First-principles data

* HfSiO4 (I41/amd), F on O's site next to interstitial H: hybrid DFT (HSE06) (remark: the host may rearrange around F_O–H_i(-2)) (0/2-) CTL above the VBM 6.33 eV, (0/2-) CTL below the CBM 0.92 eV
* cubic intermetallic Nb3Co (#223), (2 1 1) face: DFT (r2SCAN) E_vac − EF 3.88 eV
* rhombohedral Na2Ca(CO3)2 (#148): DFT (r2SCAN) heat of formation -2.13 eV atom⁻¹
* Ca6NiN5 (P63/mcm): DFT (r2SCAN) mean atoms-in-molecules (AIM) basin volume for Ca 13.7 Å3, mean atoms-in-molecules (AIM) basin volume for Ni 16.9 Å3, mean atoms-in-molecules (AIM) basin volume for N 20.4 Å3
* trigonal intermetallic Ba6Pt2Au (#162): r2SCAN+rVV10 worst-axis ρ0λ 36.3 ×10⁻¹⁶ Ω m²
* orthorhombic WB: DFT (r2SCAN) ρ (I ∥ a) at 300 K 16 μΩ-cm, b-axis resistivity at 300 K 12 μΩ-cm, resistivity parallel to c at 300 K 11 μΩ-cm; vs lab value: resistivity = 25 μΩ cm (β, orthorhombic Bf CrB-type), resistivity = 86 μΩ cm (β)
* tetragonal intermetallic CrNi3Zn2 (#123): DFT-PBEsol softest optical mode frequency at q = 0 (negative if unstable) 106.1 cm^-1
* CaYRu2In4 (Amm2): DFT (r2SCAN) number of electrons in occupied 5p states per In atom 2.1, occupied In 5p band center relative to the Fermi level -2.74 eV
* WMo3 (C2/m), (100) surface, ending in WMo3 over WMo3: DFT (r2SCAN) mean of the two principal surface stresses (tension positive) 3.6 N/m
* orthorhombic intermetallic LaGaAl2 (#63): DFT (r2SCAN) unscreened free-carrier plasma energy ħω_p 3.69 eV, minimum unscreened plasma energy over polarizations 2.76 eV, lowest plasmon excitation energy 13.35 eV, localized surface plasmon resonance quality factor −ε1/ε2 at 633 nm 0.26, total solar absorptance of an opaque surface 38 %, T_vis of a 10 nm film 18 %
* dolomite CaMg(CO3)2 (R-3), electrons: HSE06 with spin–orbit coupling thermopower at 900 K for a doping level of 1e+18 cm⁻³ -737 uV/K, thermopower at 900 K for a doping level of 1e+19 cm⁻³ -539 uV/K, thermopower at 900 K for a doping level of 1e+20 cm⁻³ -343 uV/K, thermopower at 900 K for a doping level of 1e+21 cm⁻³ -163 uV/K
* monoclinic SbPS4 (#11): r2SCAN+rVV10 mean atoms-in-molecules (AIM) basin volume for Sb 23.2 Å3, mean atoms-in-molecules (AIM) basin volume for P 10.1 Å3, mean atoms-in-molecules (AIM) basin volume for S 29.1 Å3
* Ba2Ag2TeSF2 (P4mm): hybrid DFT (HSE06) ε_inf 4.98, refractive index (RI) 2.23, birefringence δ 0.265, sub-bandgap reflectance 0.145, clamped-ion polarisability 25.2 Å³ per formula unit
* tetragonal AgCu2SbSe4 (#121): SevenNet-l3i5 (machine-learned potential) bulk modulus B 53 GPa
* hexagonal scandium germanide Sc5Ge3 (#193), point defect Ag_Sc (15-fold site), sublattice concentration 1/20: hybrid DFT (HSE06) density of electronic states g(E) within roughly 0.4 eV on either side of the Fermi level 0.404 states/eV per atom
* monoclinic rubidium copper cadmium fluoride Rb3CuCd2F9 (#12): r2SCAN+U E_above_hull 7 meV per atom, calculated density 4.98 g/cm3
* orthorhombic GeS (#62), conduction electrons: HSE06 with spin–orbit coupling thermopower at 300 K for a doping level of 1e+18 cm⁻³ -574 uV/K, thermopower at 300 K for a doping level of 1e+19 cm⁻³ -377 uV/K, thermopower at 300 K for a doping level of 1e+20 cm⁻³ -193 uV/K, thermopower at 300 K for a doping level of 1e+21 cm⁻³ -49 uV/K
* cubic intermetallic HfFeRhGa (#216), (1 0 0) face, terminated by half a layer of FeRh, with HfGa beneath: DFT (r2SCAN) mean E_surf 2.24 J/m^2, mean direction-averaged surface stress (tensile positive) 3.2 N/m
* monoclinic Tl2Cu(CO3)2 (#14): DFT (r2SCAN) 44 component of the elastic stiffness tensor in Voigt notation 22.3 GPa, 55 component of the elastic stiffness tensor in Voigt notation 14.5 GPa, 66 component of the elastic stiffness tensor in Voigt notation 18.8 GPa, 15 component of the elastic stiffness tensor in Voigt notation 0.1 GPa, 25 component of the elastic stiffness tensor in Voigt notation -3.8 GPa, 35 component of the elastic stiffness tensor in Voigt notation -1.4 GPa
* tetragonal intermetallic Mo4CrMn3 (#123): DFT-PBEsol (remark: doubtful) net spin moment 0.02 μB per atom
* lanarkite-type Pb2O(SeO4), hole-type charge carriers: HSE06 with spin–orbit coupling max. power factor/τ (T = 300 K) 9.8 ×10¹⁰ W/(m K² s), max. power factor/τ (T = 600 K) 18 ×10¹⁰ W/(m K² s), max. power factor/τ (T = 900 K) 26 ×10¹⁰ W/(m K² s)
* orthorhombic Zr3Ti2AlSi2N (#63): DFT (r2SCAN) (remark: the magnetic order is undecided) net spin moment 0.11 μB per atom
* monoclinic cesium iron fluoride CsFeF3 (#15): r2SCAN+U number of electrons in occupied 5p states per Cs atom 6.0, occupied Cs 5p band center relative to the valence band maximum -7.48 eV, number of electrons in occupied 3d states per Fe atom 6.1, occupied Fe 3d band center relative to the valence band maximum -3.38 eV, number of electrons in occupied 2p states per F atom 5.8, occupied F 2p band center relative to the valence band maximum -4.63 eV
* tetragonal Ra2InO3Cl (#129): DFT (r2SCAN) mean atoms-in-molecules (AIM) basin volume for Ra 27.4 Å3, mean atoms-in-molecules (AIM) basin volume for In 12.6 Å3, mean atoms-in-molecules (AIM) basin volume for O 15.3 Å3, mean atoms-in-molecules (AIM) basin volume for Cl 30.4 Å3